Sc3B4 in Immm, no. 71 / PET-OMAD-S (machine-learned potential) / cell volume (Z = 2) 163.9 Å³